Calculated properties

CrCo3As4 [Pm, No. 6]
functional: r2SCAN
field gradient Vzz (Cr): -2.18 ×10²¹ V/m²
field gradient's asymmetry (Cr): 0.86
quadrupole coupling size (Cr): 7.92 MHz
highest NQR line (Cr): 4.42 MHz

Ti8VBi2 [C2/m, No. 12]
functional: r2SCAN
field gradient Vzz (V): -5.35 ×10²¹ V/m²
field gradient's asymmetry (V): 0.57
quadrupole coupling size (V): 6.73 MHz
highest NQR line (V): 1.39 MHz
field gradient Vzz (Bi): -11.9 ×10²¹ V/m²
field gradient's asymmetry (Bi): 0.78

cubic AgIn5S8
functional: r2SCAN
field gradient Vzz (Ag): 0.00 ×10²¹ V/m²

Ca5Al2Sn [I4/mcm, No. 140]
functional: r2SCAN
field gradient Vzz (Al): -2.03 ×10²¹ V/m²
field gradient's asymmetry (Al): 0.61
quadrupole coupling size (Al): 7.20 MHz
highest NQR line (Al): 2.03 MHz
field gradient Vzz (Sn): -0.82 ×10²¹ V/m²
field gradient's asymmetry (Sn): 0.00

NaAg2TcBr8 [P2/m, No. 10]
functional: r²SCAN+rVV10
field gradient Vzz (Tc): 3.05 ×10²¹ V/m²
field gradient's asymmetry (Tc): 0.37
quadrupole coupling size (Tc): 9.50 MHz
highest NQR line (Tc): 1.57 MHz

Ti3Nb3GeSi2 [P-62m]
functional: r2SCAN
field gradient Vzz (Ti): -1.70 ×10²¹ V/m²
field gradient's asymmetry (Ti): 0.03
quadrupole coupling size (Ti): 10.2 MHz
highest NQR line (Ti): 2.18 MHz
field gradient Vzz (Nb): 2.98 ×10²¹ V/m²
field gradient's asymmetry (Nb): 0.44

Co2Ga [Pnma, No. 62]
functional: r2SCAN
field gradient Vzz (Ga): 3.39 ×10²¹ V/m²
field gradient's asymmetry (Ga): 0.60
quadrupole coupling size (Ga): 14.0 MHz
highest NQR line (Ga): 7.41 MHz

ScZr3Sn2 [P-4m2, No. 115]
functional: r2SCAN
field gradient Vzz (Sc): -0.54 ×10²¹ V/m²
field gradient's asymmetry (Sc): 0.00
quadrupole coupling size (Sc): 2.85 MHz
highest NQR line (Sc): 0.611 MHz
field gradient Vzz (Sn): -3.43 ×10²¹ V/m²
field gradient's asymmetry (Sn): 0.15

PtRhSnO6 [P42nm, No. 102]
functional: r2SCAN
field gradient Vzz (Rh): -9.62 ×10²¹ V/m²
field gradient's asymmetry (Rh): 0.44
field gradient Vzz (Sn): 7.87 ×10²¹ V/m²
field gradient's asymmetry (Sn): 0.37

PdAg2Zn [P4/mmm, No. 123]
functional: r2SCAN
field gradient Vzz (Pd): -4.51 ×10²¹ V/m²
field gradient's asymmetry (Pd): 0.00
quadrupole coupling size (Pd): 72.0 MHz
highest NQR line (Pd): 21.6 MHz
field gradient Vzz (Ag): 5.75 ×10²¹ V/m²
field gradient's asymmetry (Ag): 0.86

Mg2FePt9 [P4/mmm, No. 123]
functional: r2SCAN
field gradient Vzz (Mg): 0.05 ×10²¹ V/m²
field gradient's asymmetry (Mg): 0.00
quadrupole coupling size (Mg): 0.226 MHz
highest NQR line (Mg): 0.068 MHz
field gradient's asymmetry (Fe): 0.00

KNpB12 [Fm-3m, No. 225]
functional: r2SCAN
field gradient Vzz (K): 0.04 ×10²¹ V/m²
field gradient Vzz (B): -1.18 ×10²¹ V/m²
field gradient's asymmetry (B): 0.34
quadrupole coupling size (B): 1.16 MHz
highest NQR line (B): 0.591 MHz

Ti5NbSn2 [P-4m2, No. 115]
functional: r2SCAN
field gradient Vzz (Nb): 9.04 ×10²¹ V/m²
field gradient's asymmetry (Nb): 0.00
quadrupole coupling size (Nb): 69.9 MHz
highest NQR line (Nb): 11.7 MHz
field gradient Vzz (Sn): -1.78 ×10²¹ V/m²
field gradient's asymmetry (Sn): 0.57

Ce3ON2 [Immm, No. 71]
functional: r2SCAN
field gradient Vzz (O): -0.14 ×10²¹ V/m²
field gradient's asymmetry (O): 0.94
quadrupole coupling size (O): 0.087 MHz
highest NQR line (O): 0.023 MHz
field gradient Vzz (N): -0.11 ×10²¹ V/m²
field gradient's asymmetry (N): 0.71

Sc2MoC3 [Pbam, No. 55]
functional: r2SCAN
field gradient Vzz (Mo): 11.8 ×10²¹ V/m²
field gradient's asymmetry (Mo): 0.39
quadrupole coupling size (Mo): 6.29 MHz
highest NQR line (Mo): 1.83 MHz

Ti4Ta2Au3C3 [C2/c, No. 15]
functional: r2SCAN
field gradient Vzz (Ta): 10.0 ×10²¹ V/m²
quadrupole coupling size (Ta): 768 MHz
highest NQR line (Ta): 164 MHz